La₄YLuO₉ (Cm) by MACE-MPA-0 (machine-learned potential) -> unit cell volume 469.9 Å³, number of formula units Z 2
Ta₆Co₇ (R-3m) by DFT-r2SCAN -> unit cell volume (hexagonal axes, 39 atoms) 534.7 Å³
Rh₅GaB₂ (Immm) by DFT-r2SCAN -> unit cell volume (16 atoms) 195.0 Å³
h-GaTe by PBE+D3(BJ) -> unit cell volume (8 atoms) 239.4 Å³
Ba₂(OH)₄·3H₂O (Pm) by r²SCAN+rVV10 -> unit cell volume (Z = 1) 187.9 Å³
Li2Y2CdTe5 (P3m1) by DFT-HSE06 -> unit cell volume (10 atoms) 300.0 Å³
LiAcPuO₆ (P312) by DFT-r2SCAN -> unit cell volume (Z = 1) 132.3 Å³
anatase TiO₂ (I4₁/amd) by DFT-PBEsol -> unit cell volume 136.2 Å³, number of formula units Z 4
AlGeP (P3m1) by DFT-r2SCAN -> unit cell volume (6 atoms) 128.3 Å³
LiGdHg₆Cd₄Te₄Se₈ (P1) by r²SCAN+rVV10 -> unit cell volume (Z = 1) 736.3 Å³
Na₇TaO₆ (R3) by DFT-r2SCAN -> unit cell volume (hexagonal axes, Z = 3) 542.7 Å³
MgPb₄S₅ (R-3m) by DFT-HSE06 -> unit cell volume (hexagonal axes, 30 atoms) 741.8 Å³